β-Li2TiO3 (C2/c): calculated and measured properties

### Static dielectric constant
| source | value | notes |
|---|---|---|
| r2SCAN | 30.4 | calculated |
| HSE06 | 30.6 | calculated |
| expt. | 22.2 | β, monoclinic, ceramic, microwave frequency, sintered at 1250 C, not fully dense (3.183 g/cm3) |
| expt. | 24.01 | ceramic, microwave frequency, sintered with LiF aid |
| expt. | 22 | ceramic, microwave frequency |

### Density
| source | value | notes |
|---|---|---|
| PBE | 3.362 g/cm³ | calculated |
| HSE06 | 3.47 g/cm³ | calculated |
| r²SCAN+U | 3.44 g/cm³ | calculated |
| r2SCAN | 3.46 g/cm³ | calculated |
| r²SCAN+rVV10 | 3.49 g/cm³ | calculated |
| r²SCANh | 3.48 g/cm³ | calculated |
| expt. | 3.43 g/cm³ | - |
| expt. | 3.42 g/cm³ | - |
| expt. | 3.413 g/cm³ | β, ceramic, biphasic sample, nominal 20 mol% Li2TiO3 in Li4SiO4, XRD Rietveld refinement |

### Heat capacity at 300 K
| source | value | notes |
|---|---|---|
| a learned potential, quasi-harmonic to first order, at constant pressure, on a structure that the potential relaxed and DFT didn't | 115.8 J/(K mol Li2TiO3) | calculated |
| expt. | 109.65 J/(mol K) | heat capacity, 298 K |
| expt. | 109.9 J/(mol K) | heat capacity, 298.15 K |
| expt. | 111 J/(mol K) | heat capacity, 298 K |